First-principles data

## RuAl2 (space group Cmcm)
DFT (r2SCAN) results
remark: without LO-TO splitting
highest-frequency Γ mode without LO–TO splitting: 468 1/cm